Computed values

Li3FeIn2O6 [C2/m] by r2SCAN+U -> volume of the conventional unit cell 248.4 Å³, number of atoms in the cell 24
LaNi2B2 [C2/c] by MACE-MPA-0 (machine-learned potential) -> volume of the conventional unit cell 262.2 Å³, number of atoms in the cell 20
Ag3Cu2NiAl2 [Amm2] by PBE -> volume of the conventional unit cell (Z = 2) 237.5 Å³, volume per atom 14.84 Å³
Ti5SnSi2 [I4/mcm] by PBEsol -> volume of the conventional unit cell (32 atoms) 518.1 Å³